formula & space group & system & functional & remark & result \\
\hline
Te2Se & - & ultrathin sheet, two layers, turned 180°, Te over Se & r2SCAN+rVV10 & doubtful & conduction band minimum below the vacuum level 5.39 eV \\
intermetallic Sr3Sn5 & Cmcm, no. 63 & - & DFT-r2SCAN & - & first-neighbor distance r(Sn–Sn) 3.00 angstrom; shortest Sr–Sn distance 3.34 angstrom \\
CuSe3Br & Pmna, no. 53 & - & vdW-DF-cx & - & elastic stiffness c33 67.5 GPa; elastic stiffness c44 16.3 GPa; elastic stiffness c66 12.8 GPa \\
RbLi2N3H6 & Cmcm, no. 63 & - & r2SCAN+rVV10 & - & ρ_calc 2.04 g cm⁻³ \\
XeF4 & P21/c, no. 14 & - & r2SCAN+rVV10 & - & elastic stiffness constant C46 0.6 GPa \\
LaGaB2O6 & R-3 & - & SevenNet-0 (machine-learned potential) & - & elastic stiffness c44 44.95 GPa; Voigt-Reuss-Hill Poisson ratio ν_VRH 0.329; speed of sound (longitudinal, polycrystalline) 6.552 km s⁻¹; transverse wave speed c_T in a polycrystalline solid 3.305 km s⁻¹; Debye temperature from elastic constants 492.6 K \\
Sr3GeO5 & P4/ncc, no. 130 & O vacancy, site 4c at 0.25 0.25 0.29 & r2SCAN with HSE06 band edges & further charges may be stable & PL FWHM (300 K, hole capture, initial charge +1) 0.61 eV \\
intermetallic V3CrFe2 & Cmmm, no. 65 & - & DFT-r2SCAN & - & μ_0M_s 0.18 T; spin polarisation P(E_F) 23 % \\
intermetallic Ta2Ir2In & P4/mbm, no. 127 & - & DFT-r2SCAN & - & electric field gradient V_zz at Ta 37.1 ×10²¹ V/m²; unsigned quadrupole coupling constant (QCC) of Ta 2847 MHz; max. NQR freq. (Ta) 609 MHz; electric field gradient V_zz at In 0.29 ×10²¹ V/m²; asymmetry parameter η of the In EFG tensor 0.00 \\
NaYRuH6 (sodium yttrium ruthenium hydride) & F-43m, no. 216 & Mg on the Y site & r2SCAN with HSE06 band edges & further charges may be stable & spectral width of the emission at T = 300 K (e⁻ capture, initial q = 0) 0.58 eV \\
NaCeIn2I6 (sodium cerium indium iodide) & R3, no. 146 & - & r2SCAN+U & - & energy above the convex hull 31 meV atom⁻¹; ρ_calc 4.25 g cm⁻³ \\
ZrHf3Sb2P2 & P3m1, no. 156 & - & DFT-r2SCAN & - & elastic stiffness constant C11 192 GPa; elastic stiffness constant C12 79.1 GPa; elastic stiffness constant C13 96.2 GPa; elastic stiffness constant C33 217 GPa; elastic stiffness constant C44 118 GPa; elastic stiffness constant C14 0.6 GPa \\